lead scandium tantalum oxide [Amm2, no. 38] by r²SCAN -> volume of the unit cell 276.4 Å³, number of atoms in the cell 20
TiSnSSe3 [Pm, no. 6] by LDA -> unit cell volume (6 atoms) 133.9 Å³
MgHg4S5 [R3m, no. 160] by LDA -> unit cell volume (hexagonal axes) 737.1 Å³, number of formula units Z 3
Sc3Ru2Ge3 [Cmcm, no. 63] by r²SCAN -> unit cell volume 565.8 Å³, number of formula units Z 4
caesium lead chloride [R-3c, no. 167] by r2SCAN+rVV10 -> cell volume V (hexagonal axes, Z = 6) 1045 Å³, volume per atom 34.82 Å³
In2Al4N5As [P3m1, no. 156] by r²SCAN -> unit cell volume 164.9 Å³, number of formula units Z 1, volume per atom 13.74 Å³
Na2NiPd2 [C2/m, no. 12] by HISS (remark: doubtful) -> unit cell volume (10 atoms) 202.8 Å³, volume per atom 20.28 Å³
Sn6SSe3Te2 [Pm, no. 6] by LDA -> unit cell volume 323.1 Å³, number of atoms in the cell 12, volume per atom 26.92 Å³
ZrRh2Zn [Fm-3m, no. 225] by AM05 -> volume of the unit cell (Z = 4) 241.1 Å³
AlNb(P2O7)2 [P21, no. 4] by r²SCAN -> conventional cell volume 532.4 Å³, number of atoms in the cell 40
Ca2Ag2CuNi7 [Pm, no. 6] by SevenNet-0 (machine-learned potential) -> unit cell volume (Z = 1) 172.7 Å³
SrAgBi [F-43m, no. 216] by PET-MAD-S 1.6 (machine-learned potential) -> unit cell volume 366.1 Å³, number of atoms in the cell 12
Ca2CuIn3 [P3m1, no. 156] by r²SCAN -> unit cell volume 149.8 Å³, number of atoms in the cell 6
Fe4IrNiGe2 [P-4m2, no. 115] by PBEsol -> conventional cell volume (8 atoms) 95.46 Å³
lead hafnium oxide [P21/m, no. 11] by r²SCAN -> unit cell volume (10 atoms) 148.8 Å³, volume per atom 14.88 Å³
MgCu2Ga [P4/mmm] by SevenNet-l3i5 (machine-learned potential) (remark: doubtful: it relaxed to a cell whose proportions differ from the given one's by over 8%) -> unit cell volume (Z = 1) 56.95 Å³